DFT results

tetragonal Ba<sub>2</sub>Cu<sub>3</sub>O<sub>4</sub>F<sub>2</sub> (#139), calculated at 300 K; DFT (r2SCAN); frequency below which heat is carried (50%) 111 cm-1; frequency below which heat is carried (90%) 432 cm-1
trigonal cobalt(II) antimonate (CoSb<sub>2</sub>O<sub>6</sub>) (#162), calculated at 600 K; r2SCAN+U; frequency below which heat is carried (50%) 83 cm-1; frequency below which heat is carried (90%) 299 cm-1
monoclinic Y<sub>2</sub>O<sub>2</sub>(O<sub>2</sub>) (#12), calculated at 600 K; DFT (r2SCAN); frequency below which heat is carried (50%) 91 cm-1; frequency below which heat is carried (90%) 214 cm-1
MnV2Se4 (C2/m), at 600 K; DFT (r2SCAN); frequency below which heat is carried (50%) 62 cm-1; frequency below which heat is carried (90%) 127 cm-1
trigonal LaZrSbO<sub>6</sub> (#149), calculated at 300 K; DFT (r2SCAN); frequency below which heat is carried (50%) 62 cm-1; frequency below which heat is carried (90%) 198 cm-1
tau4-FeAl<sub>3</sub>Si<sub>2</sub> (#60), calculated at 600 K; DFT (r2SCAN); frequency below which heat is carried (50%) 83 cm-1; frequency below which heat is carried (90%) 231 cm-1
hexagonal KCr<sub>3</sub>Se<sub>3</sub> (#176), calculated at 300 K; DFT (r2SCAN); frequency below which heat is carried (50%) 55 cm-1; frequency below which heat is carried (90%) 142 cm-1
FeSbS (P21/c), at 600 K; DFT (r2SCAN); frequency below which heat is carried (50%) 65 cm-1; frequency below which heat is carried (90%) 138 cm-1